Task: estimate the r2SCAN with independent particles and HSE06's gap result for Ca2AgO3 (Aem2, No. 39).
Answer: spread of the onset of absorption between polarisations 0.08 eV, electronic permittivity by independent particles 9.05, limiting solar efficiency of a film 30 nm thick 22.1 % and absorption coefficient at 589 nm 10.16 per μm

Q: What does r2SCAN with independent particles and HSE06's gap give for GaAlSb2 (P-4m2, No. 115)?
A: The spread of the onset of absorption between polarisations is 0.04 eV, the electronic permittivity by independent particles is 11.58, the limiting solar efficiency of a film 500 nm thick is 24.9 % and the absorption coefficient at 589 nm is 5.08 per μm.

Task: estimate the r2SCAN with independent particles and HSE06's gap result for aluminium orthoborate (AlBO3) (P2_1/c, No. 14) (gap: HSE06, wavelength: 455, thickness: 500).
Answer: spread of the onset of absorption between polarisations 0.23 eV, absorption coefficient at 455 nm 0.00 per μm, limiting solar efficiency of a film 500 nm thick 0.0 %, electronic permittivity by independent particles 2.88 and Abbe number 109.0